DFT results

Compound  Symmetry  Method  Result
WMoCrC3  Amm2  r2SCAN  volume of the unit cell (12 atoms) 116.5 Å³
lacunar spinel GaMo4S8  F-43m, no. 216  MACE-MPA-0 (machine-learned potential)  volume of the unit cell (Z = 4) 951.2 Å³
CdHgSSe  R3m  PET-OMat-S (machine-learned potential)  volume of the unit cell (hexagonal axes) 341.2 Å³; number of atoms in the cell 12
triclinic Ge4Lu7O20Tl  P1, no. 1  r2SCAN  volume of the unit cell (Z = 1) 442.2 Å³
shandite-type Rh3S2Tl2  -  r2SCAN+rVV10  volume of the unit cell (hexagonal axes, Z = 3) 387.2 Å³; volume per atom 18.44 Å³
Nb5Se4  I4/m  r2SCAN  volume of the unit cell 340.9 Å³; number of atoms in the cell 18; volume per atom 18.94 Å³
Mn6GaSnC2  P4/mmm  SevenNet-0 (machine-learned potential)  volume of the unit cell 115.7 Å³; number of atoms in the cell 10
LaAuO3  Ama2  PBEsol  volume of the unit cell 296.3 Å³; number of formula units Z 4
orthorhombic Tl2NiSe2 (thallium nickel selenide)  Pbam, no. 55  r2SCAN+rVV10  volume of the unit cell (10 atoms) 238.8 Å³; volume per atom 23.88 Å³
hexagonal In3VNi2Se6 (indium vanadium nickel selenide)  P-62m, no. 189  MACE-MPA-0 (machine-learned potential)  volume of the unit cell 267.2 Å³; number of formula units Z 1
tetragonal Y2TiAlO6 (yttrium titanium aluminum oxide)  P4/mmm, no. 123  MACE-MPA-0 (machine-learned potential)  volume of the unit cell (10 atoms) 110.9 Å³
orthorhombic HfZr3S8 (hafnium zirconium sulfide)  Amm2, no. 38  PBE  volume of the unit cell 497.4 Å³; number of atoms in the cell 24; volume per atom 20.72 Å³